Calculated properties

crystal; symmetry; case; method; result
CaNi2PdZn2; P-3m1; -; r2SCAN; density of states within about 0.2 eV of the Fermi level 0.406 states/eV per atom
Tl₂CdGeS₄; I4̄2m; -; r2SCAN+rVV10; "electron density of states mass 0.51 m_e; effective density of conduction states at 300 K 9.1e+18 per cm³; distance to the next conduction band 1.41 eV; hole mass 0.72 m_e; hole density of states mass 1.1 m_e; effective density of valence states at 300 K 2.7e+19 per cm³"
Cu₂Al₅; I4/mmm; (100) in-plane biaxial strain of -2.25%; EAM (force field); "energy relative to the unstrained cell 9.969 meV/atom; mean in-plane stress, positive in tension -4.927 GPa"
Na₃Ba₃AsSb₂; -; thin film exposing the (101̄0) face, film thickness ~7 Å, plane indexed on the ordered lattice, Sr replacing the outermost Ba atoms; HSE12; theoretical band gap 0.7 eV